Simulation summary

HfRhIn5 in P4/mmm by r2SCAN -> per-atom electron population of the occupied Hf(5d) states 3.2, EF-referenced center of mass of the occupied Hf 5d partial DOS -2.47 eV, per-atom electron population of the occupied Rh(4d) states 8.5, EF-referenced center of mass of the occupied Rh 4d partial DOS -2.72 eV, per-atom electron population of the occupied In(5s) states 1.0, EF-referenced center of mass of the occupied In 5s partial DOS -6.33 eV
La2HfRh4Si3 in P-4m2 by r2SCAN -> calculated band-gap energy 0.0 eV
Ca3Cu2Br8 in C2/m by r²SCAN+rVV10 -> effective mass of electrons 0.56 m_0
Ga2O3 in R3m by HSE06 -> calculated Eg (direct) 3.724 eV; vs experimental value: Ga2O3 (β, C2/m): smallest direct gap 4.9 eV (ARPES)
Zn3TeS2 in Cc, Zn vacancy, site 4a at 0.04 0.24 0.5 by HSE06 -> transition level (2+/0) above Ev 0.34 eV, transition level (2+/0) below Ec 2.24 eV, acceptor ionization energy (0/−) 0.50 eV, acceptor level (0/−) below Ec 2.08 eV, double acceptor level (−/2−) above Ev 0.86 eV, double acceptor level (−/2−) below Ec 1.72 eV
Cd2Be4Se3Te3 in P3m1 by r2SCAN (remark: without LO-TO splitting) -> highest optical phonon frequency at Γ 547 cm⁻¹
LaIrIn in Pnma by r2SCAN -> electronic DOS at the Fermi energy 0.59 per eV per atom
CoInTiS3 in P2_1/m by r²SCAN and PBEsol+U -> frequency ω of the strongest infrared-active mode 199 cm⁻¹, intensity of the strongest IR band 838 km/mol, ΣI_IR 3280 km/mol, wavenumber of the highest-lying longitudinal polar phonon 392 cm⁻¹
TiCrC2 in R-3m by PBEsol -> heat of formation -0.4 eV per atom
Ge2SeS in Pmc2_1, (012) slab, S termination above Se and Ge, from the bulk band edges by HSE06 -> surface electron affinity (EA) 4.0 eV
Heusler Co2TaGa, (100) slab, TaGa termination above 2 Co by r2SCAN -> electron work function 4.2 eV
Sr4CrNb3O12 in Im-3m by r²SCAN+U (remark: metallic, and in good metals electrons carry most of the heat) -> ratio of bulk to shear moduli (K/G) 1.90, vl 7.40 km/s, vt 4.12 km/s, Debye sound velocity vD 4.58 km/s, Debye characteristic temperature 584 K, κ_min 1.6 W m⁻¹ K⁻¹
SrCaO2 in R-3m by r2SCAN -> wavenumber of the highest-lying longitudinal polar phonon 520 cm⁻¹
Zr2TiO6 in P4_2/mnm by r2SCAN -> valence band edge slope dE_v/dT at 300 K with fixed lattice parameters 0.19 meV/K, ZPR_v at fixed lattice constants 247 meV, VB edge energy shift ΔEv at 300 K excluding lattice expansion 272 meV
Hf2TiNi4Sb4 in I-42m by r2SCAN -> highest linear electro-optical (Pockels) coefficient 0.98 pm/V, largest product of the cubed refractive index and the Pockels coefficient 77.6 pm/V, maximum electro-optic figure of merit n³r/ε (ε along the field) 3.44 pm/V
BaRuB in P4/nmm by r²SCAN+rVV10 -> exfoliation energy per unit area 40.8 meV/Å^2, energy per atom required to isolate a layer from the bulk 111 meV per atom, monolayer density of states at the Fermi level 0.70 per eV per atom, Φ_monolayer 2.85 eV, M_tot (monolayer) 0.81 μB per formula unit
SrNi4O8 in C2/m by r²SCAN+U (remark: the magnetic order is undecided) -> largest site-resolved magnetic moment 0.94 μB, μ0M 0.14 T, energy of the lowest non-ferromagnetic order relative to the ferromagnetic state 0.0 meV per magnetic atom
NbAuGa2 in P4/mmm by r2SCAN -> interband imaginary permittivity ε″ at 3 eV 15, interband imaginary permittivity ε″ at 5 eV 14
Ga2B2AsPSb2 in C2 by PET-OMat-S+D3(BJ) (machine-learned potential) -> heat of formation 0.1 eV per atom
Ba2Sb2S5 in Ima2 by r²SCAN+rVV10 -> density ρ 4.20 g/cm^3
Ca3SrNb2O9 in P-3m1 by r²SCAN+rVV10 -> calculated band-gap energy 3.4 eV
Na5Pr4Ge4O16F in I-4, at a temperature of 300 K by r2SCAN -> frequency below which phonons contribute 50% of κL in 100 nm grains 45 cm⁻¹, frequency below which phonons contribute 90% of κL in 100 nm grains 224 cm⁻¹
Ge6W8Mo3As6Te6Se2S14 in P3 by r²SCAN+rVV10 -> volume 22 A^3/atom
ScVO2(SeO3)2 in P2_1/c, self-trapped electron by r2SCAN -> EST 0.82 eV, level position below the CBM 1.71 eV, lattice distortion energy 0.89 eV
ZrO2 in P4_2/nmc, point defect Mg_i by r²SCAN with HSE06 band edges (remark: further charges may be stable) -> double donor level (2+/+) above Ev 5.02 eV, double donor level (2+/+) below Ec 0.69 eV
La3Sb2Se in Immm, 121Sb Mössbauer spectrum by r²SCAN+rVV10 -> isomer shift (IS) at the Sb site relative to InSb 1.12 mm/s, antimony nuclear quadrupole coupling e²Qq 0.27 mm/s, principal EFG component Vzz at the Sb site -0.62 ×10²¹ V/m², electric field gradient asymmetry η at the antimony nucleus 0.31
HfNi7 in P-6m2, shear strain of +2.4% between the [1-100] and [0001] directions by PBEsol+DMFT -> largest screened d-shell local moment in the paramagnetic phase 0.274 μB, largest instantaneous d-shell magnetic moment 1.048 μB, quasiparticle mass enhancement factor m*/mb 1.786
Sr3Si2As4 in C2/c by r²SCAN+rVV10 shifted to the HSE06 gap -> calculated absorption onset energy minus bandgap 0.39 eV, absorption threshold for vertical transitions at α = 10 μm⁻¹ 2.27 eV, α_direct at λ = 589 nm 6.6 per μm, theoretical maximum power conversion efficiency of a 0.5 μm thick solar cell from direct absorption 19.0 %
Zr2TiNi4Sb4 in I-42m by r2SCAN -> energy offset between the first and second valence bands 0.20 eV
FeRh2Se4 in C2/m by HSE06 -> electron effective mass along the lightest direction 0.22 m_0, electron effective mass along the heaviest direction 0.73 m_0, electron density-of-states effective mass 0.90 m_0, Nc at 300 K 2.1e+19 per cm³, effective mass of holes 0.77 m_0, hole effective mass along the lightest direction 0.47 m_0
HgIn2Se4 in I-4 by r²SCAN+rVV10 -> magnetization M 0.0 μB per atom
Zr6In5Al in Immm by r2SCAN -> elastic tensor component C11 150 GPa, elastic tensor component C12 73.7 GPa, elastic tensor component C13 83.5 GPa, elastic tensor component C22 157 GPa, elastic tensor component C23 72.8 GPa, elastic tensor component C33 151 GPa